First-principles data

[hybrid DFT (HSE06)] MgIrO4 (space group P2/c, monoclinic): net moment per formula unit = 0.00 μB
[DFT (r2SCAN)] Heusler Ni2MnSn: net moment per formula unit = 4.44 μB